DFT results

## CN2Ti2V (#71)
derived from PBEsol and from the RPA on formation and cohesion (on r2SCAN's orbitals) results
absolute difference between the RPA and DFT formation energies: 0.09 eV/atom